Computed values

vdW-DF3-opt2 gives MgSb₄Te₇ in P3̄m1 a magnetic moment of 0.00 μB/formula unit.

DFT-r2SCAN predicts that ThNiPb in F4̄3m has a magnetic moment of 0.00 μB/formula unit.

DFT-r2SCAN gives CeOs4P12 in Im-3 a magnetic moment of 0.00 μB/formula unit.

DFT-r2SCAN predicts that Pd₄Au₄Cd in I4/mmm has a magnetic moment of 0.00 μB/formula unit.

DFT-r2SCAN gives Ti₃FeC in Cmcm a magnetic moment of 0.00 μB/formula unit.

r²SCAN+rVV10 gives WTe₃O₁₂ in P1̄ a magnetic moment of 0.00 μB/formula unit.

DFT-r2SCAN predicts that ZnZrN₂ in Pna2₁ has a magnetic moment of 0.00 μB/formula unit.

DFT-r2SCAN gives Ti₂WNi in Fm3̄m a magnetic moment of 0.00 μB/formula unit.